Simulation summary

Crystal, Space group, Case, Method, Remark, Result
Y2PdAuGa4, "Amm2, No. 38", -, r2SCAN, -, stiffness matrix element C11 161 GPa; stiffness matrix element C12 86.9 GPa; stiffness matrix element C13 49.9 GPa; stiffness matrix element C22 187 GPa; stiffness matrix element C23 60.6 GPa; stiffness matrix element C33 203 GPa
3R-MoTe2, "R3m, No. 160", at 300 K, r2SCAN+rVV10, -, lattice thermal conductivity κL of an individual 100 nm crystallite along the a axis 13 W m⁻¹ K⁻¹; lattice thermal conductivity along the b axis within a single 100 nm grain 13 W m⁻¹ K⁻¹; lattice contribution to the thermal conductivity along c within one grain of size 100 nm 0.80 W m⁻¹ K⁻¹
K4(Se2)(SeH)2, "C2/m, No. 12", -, r2SCAN+rVV10, -, E_hull 35 meV per atom; crystal binding energy relative to isolated atoms 2.82 eV atom⁻¹; D_calc 2.82 g/cm^3
Mo4N3, I4/mmm, -, PBEsol, -, lowest ω_opt(Γ) (< 0 if imaginary) -315.8 cm-1
Ce2CdZnAs2O2, "P-4m2, No. 115", -, r2SCAN, -, local magnetic moment on Ce 0.93 μ_B
(110)-oriented delta-TaN surface, "Fm-3m, No. 225", -, r2SCAN, perhaps lowered by a distortion, γ_surf 1.62 J/m²
Ti3Ni4Bi2Sb2, "I-42m, No. 121", -, r2SCAN + spin-orbit coupling, -, spin-orbit-induced spin splitting in the valence band 27 meV; VB spin-splitting coefficient α 0.43 eV Å; conduction-band spin splitting 6 meV
HfSnSe4, "P-3m1, No. 164", 1 + 1 superlattice, rVV10, doubtful: two programs disagree under rVV10, "κl,avg (300 K) 4.954 W m⁻¹ K⁻¹; c-axis phonon thermal conductivity κph at T = 300 K 1.138 W m⁻¹ K⁻¹; average κL at 300 K (isotopically pure) 5.022 W m⁻¹ K⁻¹"
ZnMnTe2, "P-4m2, No. 115", -, r2SCAN+rVV10, -, shear modulus G 17.1 GPa; Young modulus 45.6 GPa; Poisson coefficient 0.34; D_calc 5.30 g/cm^3; bulk modulus −V(∂P/∂V) 46.5 GPa; A^U 0.63
Li6Nb2O7, "P-1, No. 2", -, r2SCAN, -, volume 9.8 Å^3/atom
Hf2Fe2IrRhIn2, P-4m2, -, PBEsol, -, volume 15.6 Å^3/atom
K2Po(OH)6, R-3, -, r2SCAN + spin-orbit coupling, -, spin-orbit-induced spin splitting in the valence band 0.00 meV; VB spin-splitting coefficient α 0.00 eV Å; conduction-band spin splitting 0.00 meV; conduction-band spin-splitting coefficient α 0.00 eV Å